Computed values

When Au5Ho3Sb4 (P-43m) is calculated with DFT-r2SCAN, the conventional cell volume (12 atoms) is 297.8 Å³. When AlNbNi2 (Fm-3m) is calculated with DFT-PBE, the conventional cell volume (16 atoms) is 215.4 Å³.